When CrB (I41/amd) is measured, the density is 6.14 g/cm³ (tetragonal, theoretical density). Calculations on tetragonal chromium monoboride with r2SCAN meta-GGA yield a density of 6.33 g/cm³, an energy above competing phases of -60 meV/atom, a cohesive energy of 5.26 eV/atom and a states at Fermi level of 0.47 per eV per atom. With r2SCAN meta-GGA, we obtain for HfZrCTe (P63mc) a shear modulus of 100 GPa, a Young's modulus of 245 GPa, a Poisson ratio of 0.22, a density of 9.49 g/cm³, a hydrostatic bulk modulus of 146 GPa and a universal anisotropy index of 0.05. With r2SCAN meta-GGA, we obtain for TiBaTeO₆ (P-31c, no. 163) an electron Frohlich coupling of 4.32, an electron polaron binding of 245 meV and a mean longitudinal polar phonon of 58 meV. Calculations on TiAl5TaCr2 (Cm) with PET-OMat-S (machine-learned potential) yield a volume of 14.9 Å³ per atom.